{"formula": "Ti5ON4(011) slab", "sg": "Immm", "xc": "r²SCAN", "specific surface energy [J m-2]": 1.59}
{"formula": "Ca2MgTe2S", "sg": "Immm", "xc": "HSE06", "remark": "doubtful: the cell and its end members may not have kept one structure", "mixing energy relative to Ca2MgS3 and Ca2MgTe3 in the Immm structure [meV/atom]": 41.73}
{"formula": "CaLaMn2O6", "sg": "P21/m", "xc": "r2SCAN+U", "plasma energy [eV]": 2.94, "r.m.s. Fermi speed [×10⁵ m/s]": 5.30, "ρ_0 × λ [×10⁻¹⁶ Ω m²]": 32.0, "ω_p,min [eV]": 2.69, "ħω_p (max) [eV]": 3.09, "electrical resistivity times electron mean free path (ρ·λ) for transport along the best axis [×10⁻¹⁶ Ω m²]": 29.7}
{"formula": "β-AlGaO3/β-Al0.5Ga1.5O3 on β-AlGaO3(001)", "xc": "a dielectric-dependent hybrid+SOC", "conduction-band edge of β-Al0.5Ga1.5O3 above that of β-AlGaO3 [eV]": -0.532, "calculated E_g(β-AlGaO3) [eV]": 6.349, "calculated E_g(β-Al0.5Ga1.5O3) [eV]": 5.659}
{"formula": "IrSi3P2", "sg": "P1", "xc": "r²SCAN", "remark": "signs depend on the cell's orientation", "r33^el [pm/V]": 1.56, "r53^el [pm/V]": 0.69, "r12^el [pm/V]": 0.55, "r31^el [pm/V]": 0.71, "r61^el [pm/V]": 0.54, "r11^el [pm/V]": -0.48}
{"formula": "Ca5Ti2N6", "sg": "C2/c", "xc": "r²SCAN", "principal EFG component V_zz at the Ti site [×10²¹ V/m²]": 6.86, "titanium electric field gradient (EFG) asymmetry parameter": 0.21, "Ti quadrupolar coupling magnitude [MHz]": 41.0, "max. NQR freq. (Ti) [MHz]": 8.74}
{"formula": "TlBF4", "sg": "Pnma", "xc": "r²SCAN", "Tl RMS displacement per axis at 298 K [Å]": 0.187, "B RMS displacement per axis at 298 K [Å]": 0.181, "F RMS displacement per axis at 298 K [Å]": 0.239}
{"formula": "Fm-3m ThP(100)/P4/nmm BaHBr(001)", "xc": "r2SCAN+rVV10", "remark": "this method failed a lab check: work of separation", "separation work [J m-2]": 0.39}
{"formula": "BaYPuO6", "sg": "P-31c", "xc": "r2SCAN+U", "mean Bader charge on barium atoms [e]": 1.69, "mean Bader charge on yttrium atoms [e]": 2.23, "mean Bader charge on plutonium atoms [e]": 2.74, "mean Bader charge on oxygen atoms [e]": -1.11}
{"formula": "HfTa2", "sg": "P63/mmc", "xc": "r²SCAN", "plasma energy [eV]": 3.15, "r.m.s. Fermi speed [×10⁵ m/s]": 2.12, "ρ_0 × λ [×10⁻¹⁶ Ω m²]": 11.4, "ω_p,min [eV]": 2.77, "ħω_p (max) [eV]": 3.33, "electrical resistivity times electron mean free path (ρ·λ) for transport along the best axis [×10⁻¹⁶ Ω m²]": 10.0}
{"formula": "PtSi3P2", "sg": "P1", "xc": "r²SCAN", "maximum longitudinal piezoelectric stress coefficient [C/m²]": 0.32, "maximum longitudinal piezoelectric strain coefficient [pC/N]": 1.5, "highest piezoelectric d constant for shear deformation [pC/N]": 2.4, "magnitude of the hydrostatic piezoelectric coefficient d_h [pC/N]": 0.2, "maximum longitudinal g coefficient [mV m/N]": 9.3, "largest electromechanical coupling k_t² [%]": 0.2}
{"formula": "La2ScInO6", "sg": "P21/c", "case": "positive charge carriers (holes)", "xc": "r2SCAN+SOC", "S (900 K, doping 1e+18 cm⁻³) [uV/K]": 781, "S (900 K, doping 1e+19 cm⁻³) [uV/K]": 583, "S (900 K, doping 1e+20 cm⁻³) [uV/K]": 387, "S (900 K, doping 1e+21 cm⁻³) [uV/K]": 207}